We ran DFT (r2SCAN) on LaY2InN in #123 and found that its bulk modulus is 83 GPa.

We ran r2SCAN+rVV10 on SrYCuTeS2 in #63 and found that its field gradient Vzz (Cu) is 2.56 ×10²¹ V/m², its field gradient's asymmetry (Cu) is 0.40, its quadrupole coupling size (Cu) is 13.6 MHz, its highest NQR line (Cu) is 6.99 MHz, its field gradient Vzz (Te) is -8.54 ×10²¹ V/m² and its field gradient's asymmetry (Te) is 0.80.

When Ca2Ag3Sn4 in Fmmm is calculated with DFT (r2SCAN), the states at the Fermi level per eV per atom of its element (Ca 3d) is 0.43, the states at the Fermi level per eV per atom of its element (Ag 4d) is 0.046, the states at the Fermi level per eV per atom of its element (Sn 5s) is 0.058 and the states at the Fermi level per eV per atom of its element (Sn 5p) is 0.41.

We ran DFT (r2SCAN) on LaLuV2O8 in #119 (under biaxial strain of -1.6% in the (100) plane) and found that its lattice constant c is 6.287 Å, its density is 5.502 g/cm³, its mean distance to the nearest neighbour is 1.809 Å, its shortest distance from La to its first shell of neighbours is 2.349 Å, its longest distance from La to its first shell of neighbours is 2.524 Å and its strain normal to the (100) plane is 0.904 %.